DFT results

Be$_{2}$Ge$_{2}$AsP$_{3}$ [C2], at 600 K
functional: r2SCAN
lattice contribution to the thermal conductivity along a within one grain of size 100 nm: 9.3 W m⁻¹ K⁻¹
κ$_{L}$ along b in a single 100 nm grain: 9.0 W m⁻¹ K⁻¹
intragrain lattice thermal conductivity along c for a grain size of 100 nm: 9.2 W m⁻¹ K⁻¹

Ti(PO$_{4}$)F [C2/c], at 300 K
functional: r2SCAN
lattice contribution to the thermal conductivity along a within one grain of size 100 nm: 7.3 W m⁻¹ K⁻¹
κ$_{L}$ along b in a single 100 nm grain: 2.8 W m⁻¹ K⁻¹
intragrain lattice thermal conductivity along c for a grain size of 100 nm: 6.5 W m⁻¹ K⁻¹